Compound	Symmetry	System	Theory	Remark	Result
Fr2NaHoBr6	Fm-3m	-	r²SCAN+rVV10	4f levels left out	hull distance 0.0 meV/atom; density 5.22 g/cm^3; spin-orbit-corrected formation energy per atom -2.084 eV atom⁻¹
C16H20N10O8Zn	P-1	-	r²SCAN+rVV10 shifted to the HSE06 gap	-	n(0) 1.66; electronic dielectric constant 2.74; index of refraction at 589 nm 1.69; zero-frequency electronic birefringence Δn(0) 0.324; birefringence (λ = 589 nm) 0.365; constringence 26
Zr3Ni4Bi2Sb2	I-42m, tetragonal	mobile holes (h⁺)	HSE06+SOC	-	Seebeck coefficient (1e+18 cm⁻³ doping, 900 K) 1 uV/K; Seebeck coefficient (1e+19 cm⁻³ doping, 900 K) 308 uV/K; Seebeck coefficient (1e+20 cm⁻³ doping, 900 K) 261 uV/K; Seebeck coefficient (1e+21 cm⁻³ doping, 900 K) 109 uV/K
La8IrSe4S3	R-3m, rhombohedral	-	r²SCAN+rVV10	-	atomic volume 27.1 Å3/atom